Simulation summary

Task: estimate the HSE06 result for rhombohedral PuMn2CsCl8 (R-3, no. 148).
Answer: theoretical bandgap 3.72 eV